Simulation summary

We ran r²SCAN+rVV10 on AgBaSb (P-6m2) and found that its bulk modulus is 46 GPa.
We ran DFT-r2SCAN on Fe5NiPt4 (Pmmm) and found that its bulk modulus is 211 GPa.
When BiLaCa2N (P4/mmm) is calculated with r²SCAN+rVV10, the bulk modulus is 66 GPa.
We ran DFT-r2SCAN on ZrLaO2N (Pnma) and found that its bulk modulus is 182 GPa.